First-principles data

| compound | symmetry | functional | result |
|---|---|---|---|
| Rb3ScO3 | #12 | r2SCAN meta-GGA | average Bader charge of Rb 0.81 e; average Bader charge of Sc 1.91 e; average Bader charge of O -1.45 e |
| SrIrZnSn | #160 | r2SCAN meta-GGA | average Bader charge of Sr 1.40 e; average Bader charge of Ir -1.48 e; average Bader charge of Zn 0.10 e; average Bader charge of Sn -0.02 e |
| L1₂-ordered Pt3Ag | - | r2SCAN meta-GGA | average Bader charge of Pt -0.12 e; average Bader charge of Ag 0.35 e |
| Sr2MgPt4As3 | #115 | r2SCAN meta-GGA | average Bader charge of Sr 1.43 e; average Bader charge of Mg 1.56 e; average Bader charge of Pt -0.99 e; average Bader charge of As -0.15 e |
| Mn4FeCo3 | #71 | r2SCAN meta-GGA | average Bader charge of Mn 0.25 e; average Bader charge of Fe 0.26 e; average Bader charge of Co -0.42 e |
| NbNi4Rh | #216 | r2SCAN meta-GGA | average Bader charge of Nb 1.44 e; average Bader charge of Ni -0.23 e; average Bader charge of Rh -0.52 e |
| Ca2Mg3Ag4 | #64 | r2SCAN meta-GGA | average Bader charge of Ca 1.37 e; average Bader charge of Mg 1.34 e; average Bader charge of Ag -1.69 e |
| SrMg6Sn6 | #71 | r2SCAN meta-GGA | average Bader charge of Sr 1.33 e; average Bader charge of Mg 1.49 e; average Bader charge of Sn -1.71 e |
| SrInAlF6 | P312 | r2SCAN meta-GGA | average Bader charge of Sr 1.73 e; average Bader charge of In 0.97 e; average Bader charge of Al 2.63 e; average Bader charge of F -0.89 e |
| V15MoFe4 | P4/mmm | r2SCAN meta-GGA | average Bader charge of V 0.35 e; average Bader charge of Mo -1.02 e; average Bader charge of Fe -1.07 e |
| Pt3Bi2S2 | C2/m | r2SCAN meta-GGA | average Bader charge of Pt -0.26 e; average Bader charge of Bi 0.82 e; average Bader charge of S -0.43 e |
| CoFeS4 | #10 | r2SCAN meta-GGA | average Bader charge of Co 0.73 e; average Bader charge of Fe 0.82 e; average Bader charge of S -0.39 e |
| CaYBiSe4 | #10 | r2SCAN+rVV10 | average Bader charge of Ca 1.51 e; average Bader charge of Y 1.97 e; average Bader charge of Bi 1.13 e; average Bader charge of Se -1.15 e |
| Ag2ZnSn | #123 | r2SCAN meta-GGA | average Bader charge of Ag -0.18 e; average Bader charge of Zn 0.29 e; average Bader charge of Sn 0.06 e |